Simulation summary

According to r²SCAN, SrC8 (P6/mmm) has a permittivity at 633 nm (ε1) of -5.5 and a permittivity at 633 nm (ε2) of 1.9.